Li₄InO₂ [#164] was studied in r²SCAN, where its formation enthalpy equals -1.50 eV per atom.